r²SCAN run on CaPd4Sn6 (I-42m) finished: Ca-site Vzz = 1.57 ×10²¹ V/m², asymmetry parameter η of the Ca EFG tensor = 0.00, Ca NQCC (absolute value) = 1.54 MHz, highest-frequency Ca NQR line = 0.331 MHz, Pd-site Vzz = 1.75 ×10²¹ V/m², asymmetry parameter η of the Pd EFG tensor = 0.44
r²SCAN run on (001) tetragonal NbSiAs surface (P4/nmm, No. 129), top layer As, then Nb finished: work function Φ = 5.2 eV